Simulation summary

the tantalum rhenium nickel silicide Ta3ReNi2Si3 (Amm2, no. 38) was studied in r2SCAN (remark: the magnetic order is undecided), where its magnetic moment equals 0.25 μB/formula unit.

the strontium thallium iodide Sr3Tl2I2 (I4/mmm, no. 139) was studied in r2SCAN+rVV10, where its total spin moment equals 0.00 μB/formula unit.